* VIrB3 (Cmcm): r²SCAN position of the reflectivity dip 500 nm, reflectivity at the dip 49 %
* Ti3Cr8Al (R3m): r²SCAN position of the reflectivity dip 400 nm, reflectivity at the dip 56 %
* Sc2NiPd (Fm-3m): r²SCAN position of the reflectivity dip 460 nm, reflectivity at the dip 31 %
* Sc4CoIn3 (P4/mmm): r²SCAN position of the reflectivity dip 620 nm, reflectivity at the dip 47 %
* YPdAl3 (Pnma): r²SCAN position of the reflectivity dip 480 nm, reflectivity at the dip 48 %
* Mg3IrPd2Sn3 (P-62m): r²SCAN position of the reflectivity dip 440 nm, reflectivity at the dip 44 %
* Ir5Al6 (Immm): r²SCAN position of the reflectivity dip 740 nm, reflectivity at the dip 46 %
* HfZr2InC (P4/mmm): r²SCAN position of the reflectivity dip 720 nm, reflectivity at the dip 43 %
* La3Pt8Cu (R3m): r²SCAN position of the reflectivity dip 650 nm, reflectivity at the dip 51 %
* Sc3NiPd2 (P-3m1): r²SCAN position of the reflectivity dip 440 nm, reflectivity at the dip 28 %
* silicon hexaboride (R-3m): r²SCAN position of the reflectivity dip 400 nm, reflectivity at the dip 15 %
* Ba3ZnAl4 (Pmmn): r²SCAN position of the reflectivity dip 390 nm, reflectivity at the dip 47 %
* Li5SnAs3 (C2/c): r²SCAN position of the reflectivity dip 440 nm, reflectivity at the dip 26 %
* La4N3F (Cmmm): r²SCAN position of the reflectivity dip 600 nm, reflectivity at the dip 9 %
* LaYIr2Ge4 (Immm): r²SCAN position of the reflectivity dip 570 nm, reflectivity at the dip 41 %
* La2MgGa4Al3 (P-4m2): r²SCAN position of the reflectivity dip 690 nm, reflectivity at the dip 57 %
* Sr2Mg6Ga3 (P-62m): r²SCAN position of the reflectivity dip 520 nm, reflectivity at the dip 48 %
* Ti8Sn2C3N3 (P-3m1): r²SCAN position of the reflectivity dip 720 nm, reflectivity at the dip 58 %
* La2IrAu3Al4 (P-4m2): r²SCAN position of the reflectivity dip 580 nm, reflectivity at the dip 48 %
* V2MnRh3 (Cmmm): r²SCAN position of the reflectivity dip 490 nm, reflectivity at the dip 61 %
* MgHfGa (P6_3/mmc): r²SCAN position of the reflectivity dip 610 nm, reflectivity at the dip 49 %
* SrAu2Zn4 (P4_2/mnm): r²SCAN position of the reflectivity dip 470 nm, reflectivity at the dip 63 %
* BaCuSn3 (I4mm): r²SCAN position of the reflectivity dip 460 nm, reflectivity at the dip 56 %
* Ru2HfGa (Fm-3m): r²SCAN position of the reflectivity dip 450 nm, reflectivity at the dip 33 %
* Hf2FeRh (Fm-3m): r²SCAN position of the reflectivity dip 410 nm, reflectivity at the dip 40 %
* Ba3Pt3Zn (Cmcm): r²SCAN position of the reflectivity dip 600 nm, reflectivity at the dip 39 %
* Ru2MoSi (P4/mmm): r²SCAN position of the reflectivity dip 440 nm, reflectivity at the dip 55 %
* In7Te (Fm-3m): r²SCAN position of the reflectivity dip 660 nm, reflectivity at the dip 74 %
* La4CTe2S (P2/m): r²SCAN+rVV10 position of the reflectivity dip 600 nm, reflectivity at the dip 18 %
* Y3Cu2Ge4 (C2/m): r²SCAN position of the reflectivity dip 400 nm, reflectivity at the dip 42 %
* LiNbOsAl (F-43m): r²SCAN position of the reflectivity dip 580 nm, reflectivity at the dip 47 %
* MgRh2Ga4 (P4_2/mnm): r²SCAN position of the reflectivity dip 660 nm, reflectivity at the dip 45 %